DFT results

With r2SCAN, we obtain for delafossite-type NdCuO2 a compression modulus of 117 GPa.
Calculations on iron oxyfluoride (FeOF) in Pmn21, no. 31 with r2SCAN+U shifted to the HSE06 gap yield a long-wavelength refractive index of 1.98, an electronic dielectric constant of 3.93, a refractive index at 589 nm of 2.07, a birefringence in the long-wavelength limit of 0.173, a 589 nm birefringence of 0.203 and an Abbe's number of 16.
Calculations on Sr2ZnRhO6 in Fm-3m, no. 225 with HSE06 yield a computed electronic band gap of 0.96 eV.
With MACE-MPA-0 (machine-learned potential), we obtain for CdHgZn2Se4 in P-42m, no. 111 a lowest zone-center optical phonon frequency (negative if imaginary) of 29.67 1/cm.
Calculations on free holes in beta-germanium diselenide with r2SCAN+SOC yield a maximum power factor per unit relaxation time (PF/τ) at 300 K of 6.5 ×10¹⁰ W/(m K² s), a maximum power factor per unit relaxation time (PF/τ) at 600 K of 8.3 ×10¹⁰ W/(m K² s) and a maximum power factor per unit relaxation time (PF/τ) at 900 K of 7.9 ×10¹⁰ W/(m K² s).
With r2SCAN shifted to the HSE06 gap, we obtain for Fr3La(PO4)2 in P-3m1, no. 164 a n(E ⊥ c) at 589 nm of 1.74 and a n_c(589 nm) of 1.72.
Calculations on AuAg4In in Cmmm, no. 65 with PBEsol yield a θ_D from elastic constants of 206.6 K.
With r2SCAN, we obtain for ordered Hf1.5Ti0.5Zn in P4mm, no. 99 (remark: metallic, and in good metals electrons carry most of the heat) a ratio of bulk to shear moduli (K/G) of 1.85, a P-wave velocity V_P of 4.38 km s⁻¹, a S-wave velocity V_S of 2.46 km s⁻¹, a mean acoustic wave velocity of 2.73 km s⁻¹, a Debye temperature T_D of 307 K and a κ_min of 0.73 W m⁻¹ K⁻¹.
With r2SCAN, we obtain for platinum silicide (PtSi) in I4/mcm, no. 140 a density of states at the Fermi energy of 0.15 per eV per atom.
Calculations on LiBiS2 in R-3m, no. 166 with r2SCAN yield an energy above hull (E_hull) of 0.0 meV atom⁻¹, a cohesive energy (E_coh) of 3.29 eV/atom, a crystallographic density D_x of 5.40 g cm⁻³ and a SOC-corrected formation energy of -0.759 eV/atom.
Calculations on free holes in LaBiO4 in C2/c, no. 15 with r2SCAN+SOC (remark: The undoped crystal's own electrons and holes change the coefficient by 10 μV/K or more up to 10¹⁸ per cm³ at 900 K, and the second set's often at heavier doping and lower temperature too. Those values hang on the gap, and on giving electrons and holes the same relaxation time. r2SCAN usually makes a gap too narrow. HSE06 gives these bands a gap of 2.49 eV) yield a S at carrier concentration 1e+18 cm⁻³ and T = 300 K of 722 uV/K, a S at carrier concentration 1e+19 cm⁻³ and T = 300 K of 524 uV/K, a S at carrier concentration 1e+20 cm⁻³ and T = 300 K of 329 uV/K and a S at carrier concentration 1e+21 cm⁻³ and T = 300 K of 159 uV/K.
With r2SCAN+rVV10, we obtain for antimonselite (antimony selenide) a magnetization M of 0.00 μ_B/atom.
With r2SCAN, we obtain for Sr5(PO4)3F in P63/m a Sr RMS displacement per axis at 298 K of 0.087 angstrom, a P RMS displacement per axis at 298 K of 0.072 angstrom, an O RMS displacement per axis at 298 K of 0.106 angstrom and a F RMS displacement per axis at 298 K of 0.155 angstrom.
Calculations on SrLaVO4 in I4mm, no. 107 with HSE06 (remark: doubtful: the cells may be in different spin or electronic states, so their differences needn't come from the stated change) yield a computed electronic band gap of 0.91 eV.
Calculations on Sc3Zr2Bi3 in P63/mcm with r2SCAN yield a single-crystal elastic constant C11 of 139 GPa, a single-crystal elastic constant C12 of 73.4 GPa, a single-crystal elastic constant C13 of 39.2 GPa, a single-crystal elastic constant C33 of 167 GPa and a single-crystal elastic constant C44 of 35.9 GPa.
Calculations on Zr2Te in Pnma, no. 62 (300 K) with r2SCAN yield a cutoff frequency for 50% of the phonon heat transport of 49 1/cm and a cutoff frequency for 90% of the phonon heat transport of 118 1/cm.
With r2SCAN+SOC, we obtain for conduction electrons in scheelite-type praseodymium arsenate a S at carrier concentration 1e+18 cm⁻³ and T = 600 K of -722 uV/K, a S at carrier concentration 1e+19 cm⁻³ and T = 600 K of -524 uV/K, a S at carrier concentration 1e+20 cm⁻³ and T = 600 K of -332 uV/K and a S at carrier concentration 1e+21 cm⁻³ and T = 600 K of -156 uV/K.
Calculations on the Mg_B–Mg_B center in hexagonal boron nitride with HSE06 (remark: Mg_B–Mg_B can rearrange into a lower defect) yield a binding energy E_b ((Mg_B-Mg_B)^{0} formed from Mg_B^{0} + Mg_B^{0}, positive if bound) of 2.84 eV and a binding energy E_b ((Mg_B-Mg_B)^{2-} formed from Mg_B^{1-} + Mg_B^{1-}, positive if bound) of 0.55 eV.
With r2SCAN, we obtain for SrMg5In2 in Immm, no. 71 a single-crystal elastic constant C44 of 11.0 GPa, a single-crystal elastic constant C55 of 32.2 GPa and a single-crystal elastic constant C66 of 29.2 GPa.
With r2SCAN, we obtain for VPdGa2 in P4/mmm, no. 123 a magnetization M of 0.00 μ_B/atom.
Calculations on HfZr2InN in P4/mmm, no. 123 with r2SCAN yield a 5d orbital population per Hf atom (occupied states) of 2.8, a Hf 5d-band center vs. E_F (occupied states) of -2.61 eV, a 4d orbital population per Zr atom (occupied states) of 3.0, a Zr 4d-band center vs. E_F (occupied states) of -2.36 eV, a 5s orbital population per In atom (occupied states) of 1.1 and an In 5s-band center vs. E_F (occupied states) of -6.82 eV.
Calculations on Ag3AlTe4 in I-42m, no. 121 with r2SCAN+rVV10 yield an electric field gradient V_zz at Al of -0.12 ×10²¹ V/m², a quadrupole asymmetry parameter for aluminum of 0.00, a magnitude of the Al quadrupole coupling constant of 0.415 MHz, a maximum aluminum nuclear quadrupole resonance (NQR) frequency of 0.124 MHz, an electric field gradient V_zz at Te of -6.36 ×10²¹ V/m² and a quadrupole asymmetry parameter for tellurium of 0.79.
With r2SCAN, we obtain for the (111) surface of Mg2HfZr3N6 in P-1 a surface energy σ of 1.45 J/m^2.
Calculations on BaCu2Te2 in Pnma, no. 62 with HSE06 yield a computed electronic band gap of 1.23 eV.